Formula  Space group  Method  Result
tetragonal W2Al  I4/mmm  r²SCAN  unit cell volume 93.28 Å³; number of formula units Z 2
orthorhombic NaOsO3  Pnma  HSE  unit cell volume (Z = 4) 216.0 Å³